Computed values

PBEsol gives Bi1 Mg1 Rb1 [P4/nmm] a unit cell volume (6 atoms) of 210.5 Å³.
r2SCAN+rVV10 gives lead hexaselenohypodiphosphate [P2_1/c] a unit cell volume (Z = 2) of 520.4 Å³.
PBEsol predicts that Hg5 Pb1 S2 Te4 [P3m1] has a unit cell volume (Z = 1) of 394.8 Å³.
r2SCAN predicts that ZnInAlO4 [P2/m] has a unit cell volume of 156.5 Å³ and a number of atoms in the cell of 14.
r2SCAN predicts that Al1 Ce1 Cu2 Ni2 [Cmmm] has a unit cell volume (12 atoms) of 178.4 Å³.
r2SCAN gives EuRhGe [I41md] a unit cell volume of 263.2 Å³ and a number of atoms in the cell of 12.
PET-OMat-S (machine-learned potential) gives Co1 Pt3 Si8 [R-3m] a unit cell volume (hexagonal axes, 36 atoms) of 555.8 Å³.
r2SCAN+rVV10 predicts that Be8 Cs1 Hf8 Te8 [P2/m] has a unit cell volume (25 atoms) of 617.2 Å³.
r2SCAN+D3(BJ) gives TeAsCl [P63mc] a unit cell volume (6 atoms) of 160.8 Å³.
rev-vdW-DF2 gives TaNbS4 [P-6m2] a unit cell volume of 116.7 Å³ and a number of formula units Z of 1.
revPBE+D3 gives PdTe2 [P-3m1] a unit cell volume of 69.63 Å³, a number of formula units Z of 1 and a volume per atom of 23.21 Å³.
r2SCAN+rVV10 gives Ge1 Ir1 P1 [Pmn2_1] a unit cell volume of 94.74 Å³, a number of formula units Z of 2 and a volume per atom of 15.79 Å³.
r2SCAN gives orthorhombic tridymite (silica) [C222_1] a unit cell volume of 357.8 Å³, a number of atoms in the cell of 24 and a volume per atom of 14.91 Å³.
PBE gives Ag1 As1 Cs1 Rh1 [P4/nmm] a unit cell volume (8 atoms) of 224.2 Å³.
MACE-MPA-0 (machine-learned potential) gives Pd1 Te4 Zr1 [C2/m] a unit cell volume of 356.7 Å³ and a number of formula units Z of 2.
PBEsol+U predicts that Ba2HfTaO6 [P4/mmm] has a unit cell volume of 138.6 Å³ and a number of atoms in the cell of 10.